Simulation summary

formula	theory	electron effective mass [electron masses]
rock-salt sodium hydride	PBEsol	0.46